| crystal | symmetry | functional | remark | result |
|---|---|---|---|---|
| Fe4RuCoAl6 | Cmmm | r2SCAN meta-GGA | another spin order may be lower | net magnetisation 3.99 μB per formula unit |
| CrV2S4 | P-1 | DFT (PBEsol) | - | net moment per formula unit 0.00 μB |
| K2TlCl3 | Cmmm | r2SCAN meta-GGA | - | total magnetic moment 0.00 μB/formula unit |
| Ca3(BO3)P | P63/mmc | r2SCAN meta-GGA | - | magnetic moment 0.00 μB per formula unit |
| Li2SO4 | Cmcm | r2SCAN meta-GGA | - | total magnetization per formula unit 0.00 μ_B |
| ZrV4Se10 | P-3m1 | HSE06 hybrid DFT | another spin order may be lower | total spin moment 4.04 μB per formula unit |
| ScHf5Si4 | Amm2 | r2SCAN meta-GGA | - | magnetic moment per formula unit 0.00 μB |
| Y2ThGeON4 | I4/mcm | r2SCAN meta-GGA | - | net magnetic moment 0.00 μB/formula unit |
| CsAl7O2N6 | I-4m2 | r2SCAN+rVV10 | - | total magnetization per formula unit 0.00 μ_B |
| Na4VS4 | I-42m | r2SCAN+rVV10 | - | magnetic moment per formula unit 0.00 μB |
| MnFeRu2 | Imm2 | r2SCAN meta-GGA | - | total spin moment 0.00 μB/formula unit |
| ThUIr2Ge4 | Immm | DFT (PBE) | - | total spin moment 0.00 μB per formula unit |
| Cs3LiZnGaSb3 | P-6 | r2SCAN+rVV10 | - | magnetic moment 0.00 μB/formula unit |
| MnGa7Si8O28 | P1 | r2SCAN meta-GGA | the magnetic order is undecided | magnetic moment 4.00 μB per formula unit |
| PbCdTeO6 | P-31c | r2SCAN+rVV10 | - | magnetic moment per formula unit 0.00 μB |
| ScTiGe | P4/nmm | r2SCAN meta-GGA | the magnetic order is undecided | total magnetic moment 0.00 μB per formula unit |